Simulation summary

Calculations on scandium palladium antimonide (ScPd2Sb) in Pmmn with r²SCAN yield a V_zz(Sc) of 1.22 ×10²¹ V/m², an asymmetry parameter η of the Sc EFG tensor of 0.81, a magnitude of C_Q(Sc) of 6.47 MHz, a highest NQR transition frequency for Sc of 1.29 MHz, a V_zz(Pd) of 2.73 ×10²¹ V/m² and an asymmetry parameter η of the Pd EFG tensor of 0.43.
With r²SCAN, we obtain for Y3Rh in Pnma a V_zz(Rh) of 10.2 ×10²¹ V/m² and an asymmetry parameter η of the Rh EFG tensor of 0.48.